We ran DFT (PBEsol) on ordered Ta0.75Nb0.25C (P4/mmm, No. 123) and found that its softest optical mode frequency at q = 0 (negative if unstable) is 116.0 cm-1, its directionally averaged linear coefficient of thermal expansion (CTE) at 300 K is 5.198 ×10⁻⁶ K⁻¹, its α⊥c(300 K) is 5.731 ×10⁻⁶ K⁻¹, its linear thermal expansion coefficient parallel to the c axis at 300 K is 4.132 ×10⁻⁶ K⁻¹, its mode-averaged Grüneisen parameter at T = 300 K is 1.901 and its constant-pressure heat capacity at 300 K is 37.16 J/(mol K).